Simulation summary

Compound	Symmetry	Theory	Largest harvesting figure [GPa]
CuScAs2O7	C2	r2SCAN	23.3